Compound & Space group & Case & Method & Result & expt. \\
\hline
MnCdCsCl$_6$ & No. 5 & - & r2SCAN+U+rVV10 & site moments (Mn) 3.78 μB & - \\
AlTi & No. 62 & - & r2SCAN & shear modulus 73.7 GPa; Young's modulus 182 GPa; Poisson ratio 0.24; density 3.86 g/cm³; hydrostatic bulk modulus 115 GPa; universal anisotropy index 1.1 & AlTi (P4/mmm): shear modulus 66 GPa, Young's modulus 176 GPa; AlTi (γ, L1_0, P4/mmm): density 3.837 g/cm³; AlTi (γ, P4/mmm): Poisson's ratio 0.238, bulk modulus 111 GPa \\
KOsCl2F6 & Pmmn & - & r2SCAN+rVV10 & distance to the next valence band of its spin 0.00 eV & - \\
Ru$_2$MgGe$_2$ & No. 127 & neutral Mg$_{Ru}$, 30-atom supercell, referenced to the pure elements & PBEsol & defect formation energy 1.2 eV & - \\